{"compound": "CuMnO2", "space_group": "P-1, No. 2", "method": "HSE06", "computed band gap [eV]": 2.09}